MoPtAl2 (P4/mmm) was studied in rev-vdW-DF2, where its volume of the conventional unit cell equals 58.69 Å³ and its number of atoms in the cell equals 4.
MgZnSn2As2P2 (C2) was studied in DFT-r2SCAN, where its volume of the conventional unit cell (16 atoms) equals 400.8 Å³ and its volume per atom equals 25.05 Å³.
CaH2Te2 (P-3m1) was studied in DFT (LDA), where its volume of the conventional unit cell equals 123.4 Å³ and its number of formula units Z equals 1.
Within PET-OMat-S (machine-learned potential), Mg2Pu (Fd-3m) is found to have a volume of the conventional unit cell of 609.7 Å³ and a number of formula units Z of 8.